DFT results

According to PBEsol+DMFT, NiAl2 intermetallic in Fm-3m has an electronic specific-heat coefficient γ of 3.069 mJ/(mol K²).
At the PBEsol+DMFT level, the hafnium nickel silicide HfNi2Si2 in I4/mmm shows an electronic specific-heat coefficient γ of 5.815 mJ/(mol K²).
According to PBEsol+DMFT, Ti2CuZn3 in R-3m has an electronic specific-heat coefficient γ of 50.526 mJ/(mol K²).
At the PBEsol+DMFT level, TiSSe in P63mc shows an electronic specific-heat coefficient γ of 1.458 mJ/(mol K²).
According to PBEsol+DMFT, YNbSi in P4/nmm has an electronic specific-heat coefficient γ of 12.480 mJ/(mol K²).
According to PBEsol+DMFT, the titanium tantalum carbide Ti3TaC3 in Cmcm has an electronic specific-heat coefficient γ of 6.937 mJ/(mol K²).
According to PBEsol+DMFT, PtRu3Al4 in P4/mmm has an electronic specific-heat coefficient γ of 14.216 mJ/(mol K²).
At the PBEsol+DMFT level, LaPd2Au2Ag intermetallic in Imm2 shows an electronic specific-heat coefficient γ of 3.018 mJ/(mol K²).